CaReO4I (space group C2/m) by r2SCAN+rVV10 → unit cell volume 682.9 Å³, number of atoms in the cell 28, volume per atom 24.39 Å³